Computed values

We ran r2SCAN+rVV10 on Zr3VS8 in R-3m and found that its d_interlayer (bulk) is 5.96 Å and its shortest interatomic distance between layers is 3.63 Å. When wurtzite InSb in P6_3mc, no. 186 is calculated with r2SCAN+rVV10, the mean In on-site force constant is 111 N/m and the mean Sb on-site force constant is 130 N/m. When Fe4CoB2P in I4/mcm is calculated with r²SCAN, the dielectric loss factor ε″ at 633 nm wavelength is 18. We ran r²SCAN on tetragonal MgTiPt2Bi2 in I-42d, no. 122 and found that its density of states at the Fermi level is 0.034 per eV per atom. When tetragonal Na2BiOF5 in I4mm, no. 107 is calculated with PBEsol (remark: doubtful), the hole conductivity effective mass (directional harmonic mean) is 5.139 m₀. When orthorhombic ordered Ta0.5Nb0.5RuIr2 in Pmm2, no. 25 is calculated with r²SCAN, the crystallographic density Dx is 17.50 g cm⁻³, the average nearest-neighbor distance ⟨dNN⟩ is 2.745 Å, the unit-cell edge length a is 3.894 Å, the length of lattice vector b is 3.897 Å, the c is 7.783 Å and the mean Ir-site bond distance (CN = 12) is 2.755 Å. We ran HSE06 on the S vacancy (V_S) in rhombohedral ordered Mg0.8Hg0.2S in R3m, no. 160 (Wyckoff position 3a (0, 0, 0.95)) (remark: further charges may be stable) and found that its trap level Et − Ev (0/2+) is 0.73 eV, its trap depth Ec − Et (0/2+) is 1.56 eV, its trap level Et − Ev (2−/0) is 2.09 eV and its trap depth Ec − Et (2−/0) is 0.20 eV. We ran r2SCAN+rVV10 on MgSc2S4(100) with a V(110) overlayer, coincidence cell 2 and found that its smallest cross-interface atomic separation is 2.29 Å and its dipole-induced potential shift at the interface is -0.340 eV. We ran HSE06 on trigonal CsPbSb in P3m1, no. 156 and found that its calculated band gap is 0.67 eV. When F replacing Te (F_Te) in monoclinic Zn3TeSe2 in Cc, no. 9 is calculated with HSE06, the trap level Et − Ev (1−/1+) is 1.75 eV and the trap depth Ec − Et (1−/1+) is 0.52 eV. We ran r²SCAN on the 1s core orbital of oxygen in pyrochlore La2Sn2O7 (reference: IrO2, in space group 136) and found that its binding energy EB (E_VBM = 0) is 527.79 eV, its core-level shift is -2.21 eV, its initial-state component of the XPS chemical shift is -3.68 eV and its screening contribution to the core-level shift is 1.47 eV. When trigonal InWO4 in P-3m1, no. 164 is calculated with r²SCAN, the average volume per atom is 18.3 Å³ per atom. We ran HSE06+D3 on monoclinic C5H11NO5 in Cc, no. 9 (at p = 6 GPa) and found that its maximum distance from H to its first-shell neighbors is 1.086 Å and its volumetric change is -15.51 %. We ran HSE06 on triclinic Ba3As2P4N8O6 in P-1, no. 2 and found that its calculated band gap is 5.35 eV. We ran r²SCAN on orthorhombic Ni2RuIr2 in Immm, no. 71 and found that its worst-axis resistivity scaling figure of merit ρ0 × λ is 6.80 ×10⁻¹⁶ Ω m² and its spin polarization of the current is -4 %. We ran r2SCAN+rVV10 on monoclinic Ag(C4H4N2)(NO2) in C2/c, no. 15 and found that its single-crystal elastic constant C44 is 4.0 GPa, its single-crystal elastic constant C55 is 13.0 GPa, its single-crystal elastic constant C66 is 9.5 GPa, its single-crystal elastic constant C15 is 11.4 GPa, its single-crystal elastic constant C25 is 9.2 GPa and its single-crystal elastic constant C35 is 1.3 GPa. When tetragonal YAlGe in I4/mmm, no. 139 is calculated with r²SCAN, the electric field gradient Vzz at Ge is 2.21 ×10²¹ V/m², the Ge quadrupolar asymmetry parameter ηQ is 0.00, the Ge quadrupolar coupling magnitude is 10.5 MHz and the frequency of the uppermost Ge NQR line is 1.75 MHz. We ran r²SCAN on CaLaY2Ru in P4/mmm and found that its single-crystal elastic constant C11 is 80.0 GPa, its single-crystal elastic constant C12 is 34.6 GPa, its single-crystal elastic constant C13 is 25.2 GPa, its single-crystal elastic constant C33 is 64.0 GPa, its single-crystal elastic constant C44 is 18.7 GPa and its single-crystal elastic constant C66 is 17.4 GPa. When trigonal RbLaPuCl6 in P-31c, no. 163 is calculated with r2SCAN+rVV10, the in-plane (ab) electron effective mass is 39 m₀. We ran r2SCAN + spin-orbit coupling on rhombohedral K2TlAsCl6 in R3, no. 146 and found that its r2SCAN-calculated gap including spin-orbit effects is 2.05 eV. We ran r²SCAN on monoclinic Ti6RhPt5 in C2/m, no. 12 and found that its ħω_p is 4.54 eV, its r.m.s. Fermi speed is 4.47 ×10⁵ m/s, its interconnect figure of merit ρλ is 11.5 ×10⁻¹⁶ Ω m², its minimum plasma energy ħω_p is 4.34 eV, its ωp,max is 4.67 eV and its figure of merit ρλ along the optimal transport axis is 10.9 ×10⁻¹⁶ Ω m². When HgB4O6F2 in P-1 is calculated with r2SCAN shifted to the HSE06 gap, the photon energy at which the direct absorption coefficient reaches 1 μm⁻¹ is 5.16 eV, the calculated optical absorption onset relative to Eg is 0.20 eV, the photon energy at which the direct absorption coefficient reaches 10 μm⁻¹ is 5.77 eV, the direct absorption coefficient at 589 nm is 0.00 per μm and the theoretical maximum power conversion efficiency of a 0.5 μm thick solar cell from direct absorption is 0.0 %. When rhombohedral Mn2AsTe2 in R-3m, no. 166 is calculated with r2SCAN+rVV10, the saturation magnetisation μ_0M_s is 0.73 T and the spin polarization ratio at the Fermi level is 74 %. We ran r²SCAN on trigonal Ga4Al2As3P3 in P3m1, no. 156 and found that its stiffness matrix element C13 is 37.59 GPa, its stiffness matrix element C33 is 169.0 GPa, its stiffness matrix element C44 is 44.71 GPa, its Poisson's ratio (Voigt–Reuss–Hill average) is 0.241, its Vickers hardness predicted by an empirical model is 7.691 GPa and its longitudinal sound speed in the polycrystalline material is 5.973 km/s.